| Compound | Symmetry | Method | Result |
|---|---|---|---|
| trigonal CaLa2In3 intermetallic | P-3m1 | DFT-r2SCAN | unit cell volume (Z = 2) 362.9 Å³ |
| Be2(BO3)(OH)·H2O | P1 | r²SCAN+rVV10 | volume of the conventional unit cell 88.77 Å³; number of atoms in the cell 11 |
| orthorhombic lithium tantalum oxide (LiTaO3) | Pnma | SevenNet-0 (machine-learned potential) | volume of the conventional unit cell (Z = 4) 218.6 Å³ |
| trigonal yttrium niobium beryllium sulfide (Y2NbBe4S) | P3m1 | DFT-r2SCAN | unit cell volume (8 atoms) 134.3 Å³; volume per atom 16.79 Å³ |
| tetragonal CoNi2Cu2Al5 intermetallic | P4mm | vdW-DF-cx | unit cell volume 122.0 Å³; number of atoms in the cell 10 |
| orthorhombic AsCsMoO6 | Pnma | DFT-r2SCAN | volume of the conventional unit cell 493.6 Å³; number of atoms in the cell 36 |
| trigonal magnesium zinc antimonide (MgZn2Sb2) | P-3m1 | DFT-r2SCAN | volume of the conventional unit cell 117.2 Å³; number of atoms in the cell 5; volume per atom 23.45 Å³ |
| rhombohedral Ru4Co intermetallic | R-3m | DFT-PBEsol | unit cell volume (hexagonal axes) 192.9 Å³; number of formula units Z 3; volume per atom 12.86 Å³ |
| monoclinic copper nickel fluoride (Cu2NiF6) | C2/m | r²SCAN+U | unit cell volume 201.6 Å³; number of atoms in the cell 18 |
| trigonal NO2Zr6 | P-31m | OFR2 | unit cell volume (Z = 1) 143.7 Å³; volume per atom 15.96 Å³ |
| SiC | P-6m2 | DFT-r2SCAN | cell volume V 17.94 Å³; number of formula units Z 1 |
| monoclinic As3Bi4SbSe6Te6 | Pm | PET-OMat-S+D3(BJ) (machine-learned potential) | cell volume (Z = 1) 566.4 Å³ |
| monoclinic BrClH4O2Sr | Cm | vdW-DF-C09 | volume of the unit cell (18 atoms) 297.9 Å³ |
| orthorhombic Ba8Cu3Au3Zn2 intermetallic | Fmm2 | DFT-HSE06 | unit-cell volume 2277 Å³; number of formula units Z 4 |
| tetragonal As4BeGeMgSi | I-4 | DFT-PBEsol | cell volume (16 atoms) 344.1 Å³ |
| hexagonal PdCu2Sn2 intermetallic | P-6m2 | DFT-HSE06 | unit cell volume (5 atoms) 90.70 Å³; volume per atom 18.14 Å³ |
| monoclinic strontium calcium nickel silicide (SrCa2Ni3Si6) | C2/m | MACE-MPA-0 (machine-learned potential) | conventional cell volume (Z = 2) 430.4 Å³ |
| Rb2ThIrO6 | Fm-3m | DFT-HSE06 | unit-cell volume (40 atoms) 603.2 Å³; volume per atom 15.08 Å³ |
| tetragonal CoIrIn4 intermetallic | I422 | DFT-r2SCAN | unit cell volume (Z = 2) 242.8 Å³; volume per atom 20.23 Å³ |
| rhombohedral Sr2Hg4TlIn intermetallic | R-3m | MACE-MPA-0 (machine-learned potential) | volume of the conventional unit cell (hexagonal axes, Z = 3) 684.8 Å³ |
| trigonal N6S2Sn6Te | P-31m | DFT-HSE06 | unit cell volume 234.2 Å³; number of formula units Z 1 |
| rhombohedral STeW | R3m | rev-vdW-DF2 | conventional cell volume (hexagonal axes, Z = 3) 195.2 Å³ |
| kesterite Cu2GeS4Zn | I-4 | revPBE+D3 | unit-cell volume 288.8 Å³; number of atoms in the cell 16 |
| monoclinic C5H14ClN3 | P2_1/c | rVV10 | volume of the conventional unit cell 783.9 Å³; number of formula units Z 4 |
| rhombohedral HfO6SiZn2 | R3 | DFT-r2SCAN | unit cell volume (hexagonal axes, Z = 3) 298.6 Å³ |
| orthorhombic palladium indium antimonide (Pd2InSb) | Pmma | MACE-MPA-0 (machine-learned potential) | unit cell volume 167.3 Å³; number of formula units Z 2; volume per atom 20.92 Å³ |
| cubic rubidium thallium chromium fluoride (Rb2TlCrF6) | Fm-3m | r²SCAN+U | cell volume 736.0 Å³; number of formula units Z 4 |
| graphite (C) | P6_3/mmc | r²SCAN+rVV10 | unit-cell volume 34.77 Å³; number of atoms in the cell 4 |
| Ti2PI | P-6m2 | DFT-PBE | cell volume V 75.57 Å³; number of formula units Z 1 |
| La2C2O | C2/c | DFT-r2SCAN | volume of the unit cell (Z = 4) 381.8 Å³; volume per atom 19.09 Å³ |
| tetragonal TiCo2Al5 intermetallic | I4/mmm | HSE12 | unit cell volume 214.1 Å³; number of atoms in the cell 16; volume per atom 13.38 Å³ |
| WMo3 | P2/m | PET-OMat-S (machine-learned potential) | cell volume (4 atoms) 63.55 Å³ |